At the r2SCAN level, NbOF in P21/c shows a formation enthalpy of -2.74 eV per atom. At the r2SCAN level, a (101) slab of zircon-type YCrO4 (outermost layer Y, subsurface 2 O) shows a local magnetic moment of the topmost Cr atoms of 0.83 Bohr magnetons. According to PET-OMAD-S (machine-learned potential), B3As2Sb in I-4m2 (+2% biaxial strain parallel to (001)) has a strain energy of 8.400 meV per atom and an average of the two in-plane principal stresses (tension taken as positive) of 4.357 GPa. At the r2SCAN level, La5RuAg in C2/c shows a density of electronic states at εF of 0.91 per eV per atom. At the r2SCAN level, BaAl2Si2 in Cmcm shows a SC transition temperature (mu star = 0.10) of 0.80 K and a SC transition temperature (mu star = 0.16) of 0.17 K. According to r²SCAN+rVV10, Sr4Bi2O in P21/m (remark: without LO-TO splitting) has a highest Γ-point phonon frequency of 414 1/cm. According to r²SCAN with HSE06 band edges, Nb3Ga on α-Ga2O3(11-20) (remark: this method failed its lab check) has an Ec − EF at the interface of 0.29 eV and an EF − Ev at the interface of 4.34 eV. At the HSE06 level, Ba3Fe2NbO9 in P-3m1 shows a computed band gap of 0.00 eV. At the PET-OMat-S (machine-learned potential) level, Ta3Mo2Co in P4/mmm shows a bulk modulus of 214 GPa. At the r2SCAN level, La2Pd4InGa in P-3m1 shows an interband ε2 at 3 eV of 9.8 and an interband ε2 at 5 eV of 7.3. At the r2SCAN level, Mg2CuSi2 in C2/m shows a Cu 3d PDOS at EF (states/eV/Cu atom) of 0.095 and a Si 3p PDOS at EF (states/eV/Si atom) of 0.38. At the r2SCAN level, Ruddlesden-Popper Ca3Ru2O7 (absolute temperature 600 K) shows a cutoff frequency for 50% of the phonon heat transport of 71 1/cm and a cutoff frequency for 90% of the phonon heat transport of 210 1/cm. According to r2SCAN, Li2Sn in Cmcm has a (ρλ)_max (worst transport axis) of 360 ×10⁻¹⁶ Ω m². At the HSE06 level, a Ba-on-Bi antisite in BaBi2B4O10 in P21/c (site multiplicity 4, Wyckoff letter e, coordinates 0.27 0.65 0.63) (remark: further charges may be stable) shows a (0/+) charge transition level above the VBM of 0.36 eV, a (0/+) charge transition level below the CBM of 4.34 eV, a (-/0) charge transition level above the VBM of 0.70 eV and a (-/0) charge transition level below the CBM of 4.00 eV. At the r²SCAN+SOC level, AlIn3P3Sb in Pm (+1.2% uniaxial strain along [100]) shows a V/N of 26.5 A^3/atom. According to HSE06, Na4CePu3S8 in R-3m has a computed band gap of 2.36 eV.